Computed values

[HSE06 hybrid DFT] amorphous O-Zr (33.3 at.% Zr, balance O), La_Zr (remark: this method missed its lab check; a learned potential made the glass): standard deviation over sites of the vertical charge transition level above the VBM, charge 0 to -1 = 0.19 eV
[DFT (PBEsol)] AuGaZr [F-43m, no. 216]: electron effective mass = 0.37 m_e
[r²SCAN+rVV10] CsGa4Na3Sb16 [Pm, no. 6]: calculated energy band gap = 0.49 eV
[r²SCAN+rVV10] BaCsPaS4 [I4mm, no. 107]: density of states effective mass for electrons = 7.9 m_e, conduction band effective density of states Nc at 300 K = 5.6e+20 per cm³, ΔE to next CB = 0.00 eV, hole eff. mass = 1.0 m_e, m*_DOS,h = 1.6 m_e, NV (300 K) = 5.1e+19 per cm³